Simulation summary

formula; symmetry; theory; remark; Pugh ratio (K/G); longitudinal wave velocity [km s⁻¹]; transverse speed of sound [km s⁻¹]; Debye sound velocity vD [km s⁻¹]; Debye characteristic temperature [K]; κL,min [W m⁻¹ K⁻¹]
Cu2AuGe4; C2/m; r²SCAN; metallic, and in good metals electrons carry most of the heat; 3.88; 3.98; 1.74; 1.97; 227; 0.63
Ga5Co2Ca; Immm; r²SCAN; metallic, and in good metals electrons carry most of the heat; 2.10; 4.53; 2.45; 2.73; 320; 0.81
BaSbBr; P21/m; r2SCAN+rVV10; metallic, and in good metals electrons carry most of the heat; 1.59; 3.41; 1.99; 2.21; 203; 0.39
Cr2GaC; P63/mmc; r²SCAN; metallic, and in good metals electrons carry most of the heat; 1.51; 6.43; 3.81; 4.22; 551; 1.5